r2SCAN+D3(BJ)-ATM run on C5H11NO5 in Cc finished: volume of the conventional unit cell = 712.6 Å³, number of formula units Z = 4
HSE06 run on Y3IrAg2 in P-3m1 finished: volume of the conventional unit cell (Z = 1) = 134.3 Å³